First-principles data

compound	space group	functional	ΔH<sub>f</sub> [eV atom⁻¹]
orthorhombic Mg<sub>5</sub>MnAg<sub>6</sub>	No. 71	DFT (r2SCAN)	-0.16
Ca3YFe4Sn12	Pm-3n	DFT (r2SCAN)	-0.17
YAg2Al2	I4/mmm	DFT (r2SCAN)	-0.31
monoclinic Fr<sub>3</sub>NbF<sub>7</sub>	No. 8	DFT (r2SCAN)	-3.12